crystal  symmetry  case  functional  result
Cl3FeOPd  No. 8  -  r2SCAN+U+rVV10  density 3.86 g/cc
ZrMoRu2P2 (zirconium molybdenum ruthenium phosphide)  No. 11  (101) surface plane  PET-MAD  non-dissociative N2 adsorption energy for structures optimised and evaluated with a machine-learning interatomic potential -1.29 eV